DFT results

Cd3Hg2Se2Te3 (space group R3m) by PET-OMAD-S (machine-learned potential) -> conventional cell volume (hexagonal axes) 958.4 Å³, number of formula units Z 3
NbSbCl (space group P3m1, trigonal) by vdW-DF-cx -> conventional cell volume (Z = 1) 66.83 Å³
Ni3RuGe2 (space group Pmc21) by r2SCAN -> conventional cell volume 147.4 Å³, number of formula units Z 2
Ni2SrGe2 (space group I4/mmm, tetragonal) by r2SCAN -> conventional cell volume 178.1 Å³, number of formula units Z 2
BeZnS2 (space group Pna21, orthorhombic) by r2SCAN -> conventional cell volume 269.3 Å³, number of formula units Z 4
Y2Li2B2TeO10 (space group P21/c, monoclinic) by r2SCAN -> conventional cell volume 384.9 Å³, number of atoms in the cell 34, volume per atom 11.32 Å³
LuP3O9 (space group Cc, monoclinic) by r²SCAN+rVV10 -> conventional cell volume (Z = 4) 723.3 Å³
BeRbI3 (space group C2/m, monoclinic) by HSE06 -> conventional cell volume (20 atoms) 827.7 Å³
AgYBaSe3 (space group Cmcm, orthorhombic) by r2SCAN -> conventional cell volume 653.5 Å³, number of atoms in the cell 24
Li2CdSnTe4 (space group I-42m) by PBEsol -> conventional cell volume 510.3 Å³, number of formula units Z 2
TiZnH6 (space group R-3m, rhombohedral) by PET-MAD-S 1.6 (machine-learned potential) -> conventional cell volume (hexagonal axes, 24 atoms) 150.5 Å³, volume per atom 6.273 Å³
Fe3Co9Si3B (space group I4mm) by r2SCAN -> conventional cell volume 334.1 Å³, number of formula units Z 2
ordered TaW0.5Mo2.5 (space group I4/mmm, tetragonal) by MS-PBEl -> conventional cell volume 257.1 Å³, number of atoms in the cell 16
VNa2IO7 (space group P-1, triclinic) by r²SCAN+U -> conventional cell volume (22 atoms) 282.3 Å³
cubic CdCsCl3 (space group Pm-3m, cubic) by SevenNet-0+D3(BJ) (machine-learned potential) -> conventional cell volume (5 atoms) 147.2 Å³, volume per atom 29.44 Å³
Co3Cu2Pd2Ni (space group P-4m2) by EAM (force field) -> conventional cell volume (Z = 1) 98.60 Å³, volume per atom 12.33 Å³
SnHgCu2Se2Te2 (space group P1, triclinic) by PET-OMAD-S (machine-learned potential) -> conventional cell volume 213.8 Å³, number of atoms in the cell 8, volume per atom 26.73 Å³
NdRh3H6 (space group Cm) by r2SCAN -> conventional cell volume (20 atoms) 175.6 Å³
Hf2ScN3 (space group Immm, orthorhombic) by PBEsol -> conventional cell volume (Z = 2) 135.4 Å³
CuZnGe2O6 (space group C2/c) by r2SCAN -> conventional cell volume 445.2 Å³, number of formula units Z 4
Ag2BaSe2 (space group P-3m1, trigonal) by PBEsol -> conventional cell volume (5 atoms) 127.7 Å³
SnAlMnO5 (space group Pnnm, orthorhombic) by r²SCAN+U -> conventional cell volume 435.8 Å³, number of atoms in the cell 32
Tl3AsSe4 (space group Pnma, orthorhombic) by r²SCAN+rVV10 -> conventional cell volume 949.4 Å³, number of formula units Z 4
AgCuAu2Na12O8 (space group Amm2, orthorhombic) by PBE -> conventional cell volume (Z = 2) 878.9 Å³, volume per atom 18.31 Å³